Calculated properties

At the r2SCAN+U level, CuCd3O4 (space group Pmma) shows a shear modulus of 49 GPa and a tensile modulus of 133 GPa.

At the r2SCAN+rVV10 level, triclinic C16H20MnN6O8 (space group #2) shows a shear modulus of 12.2 GPa, a tensile modulus of 31.4 GPa, a Poisson's ratio σ of 0.29, a density of 1.83 g cm⁻³, a modulus of hydrostatic compression of 22.0 GPa and a universal anisotropy index (5G_V/GR + KV/KR − 6) of 3.7.

At the r2SCAN meta-GGA level, monoclinic Li8Hf3TiN8 (space group #6) shows a shear modulus of 123 GPa and a tensile modulus of 280 GPa.

At the r2SCAN meta-GGA level, orthorhombic Ho3Ir3Ga8 (space group #71) shows a shear modulus of 60.6 GPa, a tensile modulus of 154 GPa, a Poisson's ratio σ of 0.27, a density of 10.9 g cm⁻³, a modulus of hydrostatic compression of 112 GPa and a universal anisotropy index (5G_V/GR + KV/KR − 6) of 0.19.

According to r2SCAN meta-GGA, PrCo2As2 (space group I4/mmm) has a shear modulus of 64.3 GPa, a tensile modulus of 161 GPa, a Poisson's ratio σ of 0.25, a density of 8.08 g cm⁻³, a modulus of hydrostatic compression of 104 GPa and a universal anisotropy index (5G_V/GR + KV/KR − 6) of 1.0.

At the r2SCAN meta-GGA level, tetragonal ZrTi2V (space group #123) shows a shear modulus of 48.7 GPa, a tensile modulus of 127 GPa, a Poisson's ratio σ of 0.30, a density of 5.41 g cm⁻³, a modulus of hydrostatic compression of 106 GPa and a universal anisotropy index (5G_V/GR + KV/KR − 6) of 0.21.

According to r2SCAN meta-GGA, orthorhombic Ca3Pd2Pt (space group #65) has a shear modulus of 24.2 GPa, a tensile modulus of 64.8 GPa, a Poisson's ratio σ of 0.34, a density of 6.88 g cm⁻³, a modulus of hydrostatic compression of 66.8 GPa and a universal anisotropy index (5G_V/GR + KV/KR − 6) of 0.44.

According to r2SCAN meta-GGA, tetragonal Lu2CuO4 (space group #139) has a shear modulus of 62.4 GPa, a tensile modulus of 167 GPa, a Poisson's ratio σ of 0.34, a density of 9.67 g cm⁻³, a modulus of hydrostatic compression of 167 GPa and a universal anisotropy index (5G_V/GR + KV/KR − 6) of 6.0.

According to r2SCAN meta-GGA, hexagonal ScAgIn (space group #189) has a shear modulus of 44.1 GPa, a tensile modulus of 113 GPa, a Poisson's ratio σ of 0.28, a density of 7.19 g cm⁻³, a modulus of hydrostatic compression of 85.3 GPa and a universal anisotropy index (5G_V/GR + KV/KR − 6) of 1.1.

According to r2SCAN meta-GGA, monoclinic NaMg3(HAsO4)2(AsO4) (space group #15) has a shear modulus of 50.3 GPa, a tensile modulus of 129 GPa, a Poisson's ratio σ of 0.28, a density of 3.72 g cm⁻³, a modulus of hydrostatic compression of 98.0 GPa and a universal anisotropy index (5G_V/GR + KV/KR − 6) of 0.36.

According to r2SCAN meta-GGA, tetragonal Li4MgGa2SnO8 (space group #96) has a shear modulus of 81 GPa and a tensile modulus of 201 GPa.

At the r2SCAN+U level, monoclinic NaLiFe2Sn4O12 (space group #5) shows a shear modulus of 32 GPa and a tensile modulus of 84 GPa.